DFT results

r2SCAN predicts that alpha-zirconium monosilicide in Pnma has a total spin moment per formula unit of 0.00 μB.
r²SCAN+rVV10 gives monoclinic Ga1 Ge1 O6 Sr1 Y1 in Pc a total spin moment per formula unit of 0.00 μB.
r2SCAN gives hexagonal Au-Be-In-Al compound Au2BeInAl in P63mc a total spin moment per formula unit of 0.00 μB.
r2SCAN predicts that orthorhombic titanium tungsten nitride (Ti3WN6) in Fdd2 has a total spin moment per formula unit of 0.00 μB.
PBEsol gives rhombohedral Co-Ni-Cu compound CoNi2Cu in R-3m a total spin moment per formula unit of 2.73 μB.
r²SCAN+rVV10 gives orthorhombic francium silver tantalum sulfide (Fr2AgTaS4) in Fddd a total spin moment per formula unit of 0.00 μB.
r2SCAN predicts that tetragonal CFTS in I-42m (remark: other calculations of this phase find no net moment) has a total spin moment per formula unit of 4.00 μB.
r2SCAN gives orthorhombic lanthanum tantalum copper silicide (LaTaCuSi) in Cmcm a total spin moment per formula unit of 0.00 μB.
r2SCAN predicts that tetragonal barium samarium platinum oxide (BaSm2PtO5) in P4/mbm (remark: 4f moments left out) has a total spin moment per formula unit of 0.00 μB.
r2SCAN gives PrHg6 in P4/mmm (remark: 4f moments left out) a total spin moment per formula unit of 0.00 μB.
r2SCAN gives tetragonal Ti-Ag compound Ti2Ag5 in I4/mmm a total spin moment per formula unit of 0.00 μB.
r2SCAN predicts that tetragonal Au2 Ba1 Sb4 Y2 Zn1 in I-42d has a total spin moment per formula unit of 0.00 μB.
r2SCAN gives rhombohedral B1 F1 O3 Si1 in R3 a total spin moment per formula unit of 0.00 μB.
PBE predicts that orthorhombic cobalt nickel arsenide (CoNi2As3) in Cmc21 has a total spin moment per formula unit of 0.00 μB.
r2SCAN gives tetragonal lithium scandium oxide (Li3Sc5O8) in P-4m2 a total spin moment per formula unit of 0.00 μB.
rSCAN gives cubic manganese palladium carbide (Mn3PdC) in Pm-3m (remark: not the ground state) a total spin moment per formula unit of 11.31 μB.
r2SCAN gives trigonal sodium lithium lanthanum arsenide (NaLi2LaAs2) in P-3m1 a total spin moment per formula unit of 0.00 μB.
r2SCAN gives hexagonal Ca-Pt-Ga compound CaPt6Ga4 in P-6m2 a total spin moment per formula unit of 0.00 μB.
r2SCAN predicts that cubic manganese iridium germanide (Mn3IrGe) in P213 has a total spin moment per formula unit of 3.49 μB.
r2SCAN gives hexagonal titanium oxide (Ti3O) in P6322 a total spin moment per formula unit of 0.00 μB.
r2SCAN gives monoclinic vanadium tantalum niobium oxide (VTa2NbO8) in Pm (remark: another spin order may be lower) a total spin moment per formula unit of 2.87 μB.
PBEsol gives triclinic potassium lead oxide (K4PbO3) in P-1 a total spin moment per formula unit of 0.00 μB.
r²SCANh gives trigonal Ge1 Li4 Mg2 Se2 in P-3m1 a total spin moment per formula unit of 0.00 μB.
r2SCAN predicts that tetragonal strontium manganese silicide (SrMnSi) in P4/nmm (remark: other calculations of this phase find no net moment) has a total spin moment per formula unit of 2.32 μB.